* Na5PuO6 (C2/m): r2SCAN+U computed min. direct gap 2.42 eV, computed energy gap including spin-orbit interaction 1.96 eV
* CoNbSi (P4/nmm, tetragonal): r²SCAN real part of the relative permittivity at 633 nm 1.3, imaginary permittivity ε″ at 633 nm 23
* Cu2Ni2La (I4/mmm, tetragonal): r²SCAN R(450 nm) 61 %, R(550 nm) 55 %, R(633 nm) 55 %, R(650 nm) 55 %
* SnGaV (Pnma, orthorhombic): r²SCAN heat of formation -0.12 eV per atom